DFT results

BaNdGaO4 [No. 19]
functional: r2SCAN
CV,m at 50 K: 32.2 J/(mol K)
CV,m at 100 K: 75.6 J/(mol K)
CV,m at 200 K: 122.5 J/(mol K)
CV,m at 298 K: 144.2 J/(mol K)
CV,m at 600 K: 165.2 J/(mol K)
CV,m at 1000 K: 170.8 J/(mol K)

La6IrO12 [R-3]
functional: r2SCAN
CV,m at 50 K: 80 J/(mol K)
CV,m at 100 K: 192 J/(mol K)
CV,m at 200 K: 332 J/(mol K)
CV,m at 298 K: 395 J/(mol K)
CV,m at 600 K: 452 J/(mol K)
CV,m at 1000 K: 466 J/(mol K)

MgMnHfSe4 [Imma]
functional: r2SCAN
CV,m at 50 K: 64.4 J/(mol K)
CV,m at 100 K: 121.1 J/(mol K)
CV,m at 200 K: 156.8 J/(mol K)
CV,m at 298 K: 165.9 J/(mol K)
CV,m at 600 K: 172.2 J/(mol K)
CV,m at 1000 K: 173.6 J/(mol K)

Li4NpO5 [No. 87]
functional: r2SCAN
CV,m at 50 K: 19 J/(mol K)
CV,m at 100 K: 72 J/(mol K)
CV,m at 200 K: 157 J/(mol K)
CV,m at 298 K: 196 J/(mol K)
CV,m at 600 K: 234 J/(mol K)
CV,m at 1000 K: 243 J/(mol K)

Cu2MgSiS4 [No. 121]
functional: r2SCAN
CV,m at 50 K: 43.2 J/(mol K)
CV,m at 100 K: 92.8 J/(mol K)
CV,m at 200 K: 150.4 J/(mol K)
CV,m at 298 K: 173.6 J/(mol K)
CV,m at 600 K: 192.0 J/(mol K)
CV,m at 1000 K: 196.8 J/(mol K)

KHTeOF4 [No. 4]
functional: r2SCAN
CV,m at 50 K: 50.4 J/(mol K)
CV,m at 100 K: 90.4 J/(mol K)
CV,m at 200 K: 134.4 J/(mol K)
CV,m at 298 K: 156.0 J/(mol K)
CV,m at 600 K: 179.2 J/(mol K)
CV,m at 1000 K: 188.0 J/(mol K)

CoTi2O2(PO4)2 [No. 14]
functional: r2SCAN+U
CV,m at 50 K: 27 J/(mol K)
CV,m at 100 K: 90 J/(mol K)
CV,m at 200 K: 190 J/(mol K)
CV,m at 298 K: 248 J/(mol K)
CV,m at 600 K: 326 J/(mol K)
CV,m at 1000 K: 354 J/(mol K)

YAuGe [No. 186]
functional: r2SCAN
CV,m at 50 K: 32.4 J/(mol K)
CV,m at 100 K: 56.4 J/(mol K)
CV,m at 200 K: 69.3 J/(mol K)
CV,m at 298 K: 72.3 J/(mol K)
CV,m at 600 K: 74.1 J/(mol K)
CV,m at 1000 K: 74.7 J/(mol K)